DFT results

cubic AuZn3 (No. 221), lattice fixed to that of AuNi3 by DFT (PBEsol) -> minimum optical phonon frequency ω_min at the Γ point (imaginary modes negative) 134.8 cm-1
tetragonal Mn2RhPt (No. 139) by DFT (r2SCAN) -> Mn 3d projected DOS at the Fermi level (states/eV per Mn atom) 0.58, Rh 4d projected DOS at the Fermi level (states/eV per Rh atom) 1.63, Pt 5d projected DOS at the Fermi level (states/eV per Pt atom) 0.78
orthorhombic YbMgGe (No. 62) by DFT (r2SCAN) -> atomic volume 22.3 A^3/atom
trigonal In6PAs2Sb3 (No. 156) by DFT (r2SCAN) -> formation energy -0.27 eV atom⁻¹
tetragonal RuO2 (No. 136), +5.4% shear, axes [110] and [001] by DFT (r2SCAN) -> average nearest-neighbor distance 1.936 Å, smallest first-neighbour distance of oxygen 1.934 Å, longest O–neighbour distance in the first coordination sphere 2.005 Å
Mn3Co3Ga2 (Pmmm) by DFT (r2SCAN) (remark: the magnetic order is undecided) -> total magnetic moment per atom 1.92 μ_B/atom
tetragonal CaAg5In (No. 119) by DFT (r2SCAN) -> imaginary part of the interband dielectric function at 3 eV 5.4, imaginary part of the interband dielectric function at 5 eV 4.1
tetragonal RhNbO4 (No. 109) by DFT (r2SCAN) -> average QTAIM atomic volume of Rh 11.6 Å³, average QTAIM atomic volume of Nb 9.0 Å³, average QTAIM atomic volume of O 11.7 Å³
orthorhombic Hg3TeCl4 (No. 61) by r²SCAN+rVV10 -> number of 3p electrons per chlorine atom in filled states 5.6, normalized first moment of the occupied Cl 3p projected density of states about the VBM -1.73 eV
MgMnVS4 (Imm2) by DFT (r2SCAN) -> rms vibrational amplitude of Mg in the a direction at 298 K 0.102 Å, Mg rms displacement from equilibrium along b, ⟨u_b²⟩^(1/2), at 298 K 0.103 Å, root mean square atomic displacement (Mg, ∥ c, 298 K) 0.100 Å, rms vibrational amplitude of Mn in the a direction at 298 K 0.093 Å, Mn rms displacement from equilibrium along b, ⟨u_b²⟩^(1/2), at 298 K 0.089 Å, root mean square atomic displacement (Mn, ∥ c, 298 K) 0.095 Å
TaRu7 (Fm-3m) by DFT (PBEsol) -> near-Fermi-level density of states (DOS, window half-width ≈ 0.2 eV) 0.908 states/eV per atom
SiO2/Si(001):C_Si, interface site, graded model, 1.69×10¹⁴/cm² by hybrid DFT (HSE06) (remark: an idealized interface; this method failed its lab check) -> E_seg (from bulk Si) -0.67 eV, ΔV_dopant (electron energy, SiO2 − Si) -0.03 eV
orthorhombic TiFePd4 (No. 65) by DFT (r2SCAN) -> mean atoms-in-molecules (AIM) charge on Ti 1.53 e, mean atoms-in-molecules (AIM) charge on Fe 0.41 e, mean atoms-in-molecules (AIM) charge on Pd -0.49 e
trigonal Ce6TiSi2S14 (No. 143) by r²SCAN shifted to the HSE06 gap -> calculated E_onset − E_g 0.12 eV, photon energy at which the direct absorption coefficient reaches 10 μm⁻¹ 1.34 eV, direct optical absorption coefficient α at λ = 589 nm 5.2 per μm, photovoltaic efficiency limit of a 0.5 μm film from direct optical transitions 28.7 %
triclinic K2Mo4O13 by DFT (r2SCAN) -> C24 -5.4 GPa, C25 -1.6 GPa, C26 -11.4 GPa, C34 1.6 GPa, C35 -1.7 GPa, C36 -3.1 GPa
orthorhombic Au2O3 (No. 43), point defect Cu_i by r²SCAN with HSE06 band edges -> (2+/+) thermodynamic transition level above the valence band edge 0.62 eV, (2+/+) thermodynamic transition level below the conduction band edge 1.90 eV, (+/0) thermodynamic transition level above the valence band edge 2.27 eV, (+/0) thermodynamic transition level below the conduction band edge 0.25 eV
diamond cubic Si (Fd-3m), B on Si's site next to Ge on Si's site by hybrid DFT (HSE06) (remark: shallow levels aren't counted) -> most favorable charge state for all E_F from VBM to CBM -1 e
orthorhombic Zn3(OH)2F4 (No. 58) by DFT (r2SCAN) -> number of 3d electrons per zinc atom in filled states 10, normalized first moment of the occupied Zn 3d projected density of states about the VBM -3.53 eV, number of 2p electrons per oxygen atom in filled states 5.2, normalized first moment of the occupied O 2p projected density of states about the VBM -3.13 eV, number of 1s electrons per hydrogen atom in filled states 0.3, normalized first moment of the occupied H 1s projected density of states about the VBM -5.92 eV
orthorhombic NbMo2C2(130) (No. 63) by DFT (PBEsol) -> surface energy 2.22 J/m2
tetragonal Sr2GdCu2IrO8 (No. 123) by DFT (r2SCAN) -> formation energy -2.00 eV atom⁻¹
tetragonal MgTaVO6 (No. 102) by r²SCAN shifted to the HSE06 gap -> refractive index at 589 nm (E ⊥ c) 2.75, real part of the refractive index for E ∥ c at 589 nm 2.78
tetragonal Sc3ZrRu2 (No. 123) by DFT (r2SCAN) -> bulk modulus B 104 GPa
BS2 (P21/c), B vacancy, site 4e at 0.02 0.13 0.25, in the growth that favours it most by r²SCAN+rVV10 with HSE06 band edges -> formation energy (E_F = E_g/2) 1.40 eV
HfSe2(0001) (P-3m1)/Ga2O3(0001) (R-3c) by r²SCAN+rVV10 with HSE06 band edges -> valence-band offset (HfSe2 minus Ga2O3) 1.41 eV, conduction-band offset (HfSe2 minus Ga2O3) -2.23 eV